r²SCAN+rVV10 predicts that trigonal Ag1 C2 N3 in P3_121 has a shear modulus μ of 5.2 GPa, a tensile modulus of 14.6 GPa, a Poisson's ratio σ of 0.39, a mass density of 3.60 g/cc, a bulk modulus B of 21.1 GPa and a Ranganathan–Ostoja-Starzewski anisotropy index of 5.1.
r2SCAN predicts that orthorhombic C2 Re1 Y2 in Pnma has a shear modulus μ of 77.5 GPa, a tensile modulus of 193 GPa, a Poisson's ratio σ of 0.25, a mass density of 7.75 g/cc, a bulk modulus B of 127 GPa and a Ranganathan–Ostoja-Starzewski anisotropy index of 0.26.
r2SCAN gives hexagonal Ag1 In3 Zr5 in P6_3/mcm a shear modulus μ of 55.2 GPa, a tensile modulus of 141 GPa, a Poisson's ratio σ of 0.27, a mass density of 7.64 g/cc, a bulk modulus B of 103 GPa and a Ranganathan–Ostoja-Starzewski anisotropy index of 0.25.
r2SCAN gives Ti2Ni-type Hf2Rh a shear modulus μ of 51.1 GPa, a tensile modulus of 138 GPa, a Poisson's ratio σ of 0.35, a mass density of 13.1 g/cc, a bulk modulus B of 153 GPa and a Ranganathan–Ostoja-Starzewski anisotropy index of 0.01.